Calculated properties

compound; symmetry; method; result
Cl; #14; rVV10; unit-cell volume (4 atoms) 104.7 Å³
TiMo; #221; LDA; "volume of the conventional unit cell (2 atoms) 29.70 Å³; volume per atom 14.85 Å³"
Cu₂OF₂; #70; r²SCAN; "unit-cell volume 583.2 Å³; number of formula units Z 8"
RbZr₂(AsO₄)₃; #167; r²SCAN; "unit cell volume (hexagonal axes, Z = 6) 1783 Å³; volume per atom 16.51 Å³"
NbSiCl8; Immm; r2SCAN+rVV10; volume of the conventional unit cell (40 atoms) 1030 Å³
Ag₅Al₆; #71; GGA-PBEsol; volume of the conventional unit cell (22 atoms) 369.8 Å³
C₂H₈FN₄O₄P; #9; rVV10; "conventional cell volume 746.8 Å³; number of atoms in the cell 80"
MnFe₃Co₃; #42; GGA-PBEsol; conventional cell volume (28 atoms) 303.6 Å³
IrGe2; Pnnm; PET-OMat-S (machine-learned potential); "volume of the unit cell 105.5 Å³; number of formula units Z 2; volume per atom 17.59 Å³"
Li₂MnV₃O₈; #160; GGA-PBE; "conventional cell volume (hexagonal axes) 430.7 Å³; number of atoms in the cell 42"
Ba2Ag4CuGe3; P-4m2; vdW-DF2; "unit cell volume 258.2 Å³; number of formula units Z 1; volume per atom 25.82 Å³"
ZnCoB; P4/nmm; PET-OMat-S (machine-learned potential); "cell volume V (Z = 2) 62.99 Å³; volume per atom 10.50 Å³"